Simulation summary

With PBE, we obtain for La₂MnGaO₆ (P2₁/c) a D_calc of 6.62 g cm⁻³ and an energy of cohesion of 5.98 eV atom⁻¹.